DFT results

pyrochlore ytterbium pyrogermanate / r²SCAN and HSE06 / electronic permittivity: 3.94 / ionic permittivity: 11.0 / refractive index: 1.98 / birefringence: 0.000 / reflectance below the gap: 0.109 / electronic polarisability: 14.0 Å³ per formula unit
CdAl2SeTe3 (P1) / PBEsol / formation energy: -0.49 eV per atom
CoSi(BO3)2 (R-3) / r²SCAN+U and HSE06 / electronic permittivity: 3.28 / ionic permittivity: 5.03 / refractive index: 1.81 / birefringence: 0.083 / reflectance below the gap: 0.083 / electronic polarisability: 8.48 Å³ per formula unit
B segregated at the SiO2/Si(111) interface on the Si site, graded interface model, 0.49×10¹⁴ per cm² / r²SCAN (remark: a nearly equal site gives another shift; an idealized interface; this method failed its lab check) / segregation energy (from the interior of Si): -0.13 eV
La5Ge6 (Cmmm) / r²SCAN / elastic constant (C11): 116 GPa / elastic constant (C12): 23.5 GPa / elastic constant (C13): 61.9 GPa / elastic constant (C22): 134 GPa / elastic constant (C23): 42.0 GPa / elastic constant (C33): 107 GPa
La4SeS3O4 (Cm), at 2 GPa / PET-MAD-S 1.6 (machine-learned potential) / volume: 19.3 Å³ per atom
Mg2TiZn6 (P6/mmm) / r²SCAN / field gradient Vzz (Mg): -0.60 ×10²¹ V/m² / field gradient's asymmetry (Mg): 0.00 / quadrupole coupling size (Mg): 2.87 MHz / highest NQR line (Mg): 0.861 MHz / field gradient Vzz (Ti): -2.55 ×10²¹ V/m² / field gradient's asymmetry (Ti): 0.00
RbLuS2 (P63/mmc) / r²SCAN / lowest optical phonon at the zone centre (negative if imaginary): 37.52 cm⁻¹ / mean electronic relative permittivity: 4.534 / long-wavelength refractive index (mean over directions): 2.129 / birefringence (extraordinary less ordinary index): -0.204
Mn5Si (010) surface (Cmmm), Si-terminated, with Mn beneath / r²SCAN / work function: 4.02 eV
SrCuZn (P-6m2) / r²SCAN (remark: metallic, and in good metals electrons carry most of the heat) / bulk over shear modulus: 2.76 / longitudinal sound speed: 3.61 km/s / transverse sound speed: 1.79 km/s / mean sound speed: 2.00 km/s / Debye temperature: 208 K / minimum lattice thermal conductivity: 0.49 W/(m K)
Sr3Ga2N4 (Pnna), at 600 K / r²SCAN / lattice thermal conductivity: 1.6 W/(m K) / isotopically pure lattice thermal conductivity: 1.6 W/(m K) / lattice thermal conductivity in 100 nm grains: 1.5 W/(m K) / lattice thermal diffusivity: 0.66 mm²/s / isochoric heat capacity: 2.44 MJ/(m³ K) / heat capacity weighted anharmonic linewidth percent of frequency: 5.3
SrPdAu (C2/m) / r²SCAN / interband ε2 (0.5 eV): 18 / interband ε2 (0.75 eV): 14 / interband ε2 (1 eV): 13 / interband ε2 (1.25 eV): 13 / interband ε2 (1.5 eV): 13 / interband ε2 (2 eV): 14
Cs2NaC6N9 (P63/m) / r²SCAN / formation energy: -0.13 eV per atom
LiAlSe2 (Pna21) / r²SCAN / density: 3.42 g/cm³ / energy above competing phases: -101 meV/atom / cohesive energy: 3.82 eV/atom
hexagonal Pm(0001) on top of trigonal SrMg2Sb2(0001) / r²SCAN+rVV10 / shortest distance across: 3.11 Å / interface dipole: 0.24 eV
P31c Ge3N4(10-10) on Pnma BaH2(100) / r²SCAN+rVV10 / work of separation: 1.75 J/m² / shortest distance across: 1.52 Å / interface dipole: 0.829 eV